With DFT (LDA), we obtain for the (100) surface of Pt2CuGa in I4/mmm (6.0 Å film) a work function of 5.17 eV. With DFT-r2SCAN, we obtain for the Pt2YZn9 (210) surface in I4_1/amd, no. 141 a work function of 4.23 eV.